Crystal  Symmetry  Functional  Result
NiGeO2  P1  r²SCAN+U  volume of the unit cell (8 atoms) 100.5 Å³; volume per atom 12.56 Å³
AgHgI2  P3m1  PBEsol  volume of the unit cell 151.5 Å³; number of atoms in the cell 4
Ca5Sb3  P6_3/mcm  r²SCAN+rVV10  volume of the unit cell (16 atoms) 488.0 Å³
CdHgSe2  C2  PET-MAD-S 1.6 (machine-learned potential)  volume of the unit cell (24 atoms) 623.5 Å³
KInCr2O8  R-3  r2SCAN  volume of the unit cell (hexagonal axes, 36 atoms) 515.5 Å³; volume per atom 14.32 Å³
AgSb3Te2  P-3m1  r²SCAN+rVV10  volume of the unit cell (Z = 1) 168.1 Å³
InPbTe2  R-3m  PET-OMAD-S (machine-learned potential)  volume of the unit cell (hexagonal axes, 12 atoms) 371.9 Å³; volume per atom 30.99 Å³
Sr2PtGa  R3m  optB86b-vdW  volume of the unit cell (hexagonal axes, 12 atoms) 393.8 Å³
YCo3B2  P6/mmm  r2SCAN  volume of the unit cell 64.26 Å³; number of formula units Z 1
Sn3GeC4  Cm  PET-OMat-S (machine-learned potential)  volume of the unit cell 347.5 Å³; number of atoms in the cell 16; volume per atom 21.72 Å³
VMo2Si6  C222  r2SCAN  volume of the unit cell 234.9 Å³; number of atoms in the cell 18; volume per atom 13.05 Å³
K2CaBeP2  Ibam  r2SCAN  volume of the unit cell (Z = 4) 602.2 Å³